Simulation summary

r2SCAN meta-GGA predicts that EuPt2As2 (P4/nmm, no. 129) has a magnetic moment per formula unit of 0.00 μB.
r2SCAN meta-GGA predicts that Y2Mn3Co14 (R-3m) has a magnetic moment per formula unit of 32.58 μB.
r2SCAN meta-GGA gives K2Cu2ThS4 (C2/m, no. 12) a magnetic moment per formula unit of 0.00 μB.
r2SCAN meta-GGA gives YScMg2 (R-3m, no. 166) (remark: the magnetic order is undecided) a magnetic moment per formula unit of 0.00 μB.
DFT (PBE) predicts that PbZrF6 (Ama2, no. 40) has a magnetic moment per formula unit of 0.00 μB.
DFT-LDA gives rock-salt NdSe (remark: other calculations of this phase find no net moment) a magnetic moment per formula unit of 3.82 μB.
GAM predicts that hexagonal Gd2O2S (P-3m1) (remark: other calculations of this phase find no net moment) has a magnetic moment per formula unit of 14.0 μB.
r2SCAN meta-GGA predicts that CaSc4O6 (C2/m, no. 12) has a magnetic moment per formula unit of 0.00 μB.
r2SCAN+U+rVV10 gives RbMn2Cl6 (P4/mmm, no. 123) a magnetic moment per formula unit of 9.0 μB.
DFT (PBE) gives RbZr2F9 (P321) a magnetic moment per formula unit of 0.00 μB.
r2SCAN+rVV10 gives Tl3AsO4 (P63) a magnetic moment per formula unit of 0.00 μB.
DFT (PBEsol) gives VRhSb (F-43m, no. 216) (remark: other calculations of this phase find no net moment) a magnetic moment per formula unit of 1.00 μB.